First-principles data

ScAgGa2 (P4/mmm) was studied in r²SCAN, where its DOS at E_F equals 0.46 per eV per atom.
Ca3 Ni2 Si4 (C2/m) was studied in r²SCAN, where its DOS at E_F equals 0.33 per eV per atom.
Within r²SCAN, C1 Ca1 Sn1 Y2 (P4/mmm) is found to have a DOS at E_F of 0.086 per eV per atom.
Within r²SCAN, In1 Pd2 Ti1 (Fm-3m) is found to have a DOS at E_F of 0.84 per eV per atom.